Calculated properties

| Formula | Space group | Functional | Result |
|---|---|---|---|
| B2 TaW | - | DFT-LDA | volume of the unit cell 32.38 Å³; number of atoms in the cell 2 |
| La2CeO5 | No. 55 | r²SCAN | unit-cell volume 234.2 Å³; number of formula units Z 2 |
| In4GaAlAs6 | No. 156 | PET-OMAD-S (machine-learned potential) | unit cell volume 317.1 Å³; number of formula units Z 1 |
| GaAlTe3 | R32 | GGA-PBEsol | volume of the conventional unit cell (hexagonal axes) 806.7 Å³; number of formula units Z 6 |
| Sr3CdB8S16 | P2 | r²SCAN | cell volume (28 atoms) 537.3 Å³; volume per atom 19.19 Å³ |
| KVF2Cl2 | No. 123 | r2SCAN-L | conventional cell volume (Z = 1) 120.9 Å³ |
| TaSiCSn | No. 156 | PET-MAD-S 1.6 (machine-learned potential) | cell volume V 202.2 Å³; number of formula units Z 3 |
| CuPtAsS2 | Cmc21 | r2SCANh | conventional cell volume (Z = 4) 347.4 Å³; volume per atom 17.37 Å³ |
| PdAl2 | No. 225 | r²SCAN | unit cell volume (12 atoms) 205.3 Å³ |
| CoIn4 | No. 229 | r²SCAN | volume of the conventional unit cell 229.5 Å³; number of atoms in the cell 10 |
| CsLiGeF6 | No. 149 | PBEsol+D3(BJ) | volume of the unit cell (Z = 1) 146.4 Å³ |
| In4GaAs2Sb3 | No. 160 | PET-OMat-S (machine-learned potential) | unit cell volume (hexagonal axes) 980.2 Å³; number of formula units Z 3 |
| LaNi4Sn2 | No. 140 | r²SCAN | volume of the unit cell (Z = 4) 468.7 Å³ |
| V2W3 | R-3m | GGA-PBEsol | unit-cell volume (hexagonal axes, Z = 3) 218.1 Å³ |
| wurtzite GaAs | P63mc | revPBE | unit cell volume 99.19 Å³; number of atoms in the cell 4 |
| In4P3As | No. 156 | r2SCAN+SOC | volume of the conventional unit cell 211.1 Å³; number of formula units Z 1; volume per atom 26.39 Å³ |
| Ca3AlO | Pm-3m | AM05 | volume of the conventional unit cell (5 atoms) 110.7 Å³ |
| awaruite (Ni3Fe) | - | r2SCAN+rVV10 | unit cell volume 42.95 Å³; number of formula units Z 1; volume per atom 10.74 Å³ |
| Al2Ti7O15 | No. 12 | r²SCAN | volume of the unit cell (48 atoms) 500.6 Å³ |
| In4GaAs5 | No. 44 | GGA-PBEsol | conventional cell volume 540.2 Å³; number of atoms in the cell 20; volume per atom 27.01 Å³ |
| HfZr2GeO8 | No. 38 | SevenNet-l3i5 (machine-learned potential) | conventional cell volume (Z = 2) 275.3 Å³; volume per atom 11.47 Å³ |
| CoNi7 | No. 225 | r²SCAN | cell volume V 338.2 Å³; number of formula units Z 4 |
| NpSb | No. 123 | r2SCAN+rVV10 | unit cell volume 54.94 Å³; number of formula units Z 1 |
| BaAu2Si | No. 59 | GGA-PBEsol | volume of the unit cell (Z = 2) 194.1 Å³ |
| Ru3Zn | No. 139 | r²SCAN | unit cell volume 107.9 Å³; number of atoms in the cell 8 |
| WCoP | No. 189 | r²SCAN | unit cell volume (Z = 3) 108.0 Å³ |
| C22H22N4NiO4 | No. 2 | r2SCAN+rVV10 | cell volume V 514.1 Å³; number of atoms in the cell 53 |
| Mn2AlBi | No. 31 | PET-OMat-S (machine-learned potential) | conventional cell volume (Z = 2) 139.4 Å³ |
| HfTi2Nb3C5N | No. 8 | r²SCAN | unit-cell volume (24 atoms) 264.3 Å³ |
| Na4BrCl3 | No. 221 | GGA-PBE | unit-cell volume (8 atoms) 192.9 Å³; volume per atom 24.11 Å³ |
| MgCd2Zn5Te8 | P3m1 | PET-OMat-S+D3(BJ) (machine-learned potential) | conventional cell volume 485.8 Å³; number of atoms in the cell 16 |
| AsTe3 | No. 230 | r2SCAN+rVV10 | volume of the conventional unit cell 1823 Å³; number of formula units Z 16; volume per atom 28.48 Å³ |